First-principles data

Crystal; Space group; Method; Result
BaGa5Si3; Pm; r2SCAN; "unit cell volume (72 atoms) 1568 Å³; volume per atom 21.78 Å³"
tetragonal BaPd4Sn2; I4/mcm; PBE; "unit cell volume (Z = 4) 601.4 Å³; volume per atom 21.48 Å³"
hexagonal ScRuB; P-62m; PBEsol; "conventional cell volume 113.0 Å³; number of atoms in the cell 9"
cubic TlZn2InF6; Fm-3m; PBE0; "volume of the unit cell 572.4 Å³; number of formula units Z 4"
cubic La12MgNi6; Im-3; r²SCAN+rVV10; "cell volume 1054 Å³; number of formula units Z 2; volume per atom 27.74 Å³"
monoclinic Pb5Se4Te; C2/m; PBEsol; "volume of the conventional unit cell 584.3 Å³; number of atoms in the cell 20"
A-type yttrium(III) oxide; P-3m1; HSE12; "cell volume V 66.96 Å³; number of atoms in the cell 5"
tetragonal MoRu2; I4/mmm; PBE; conventional cell volume (6 atoms) 87.61 Å³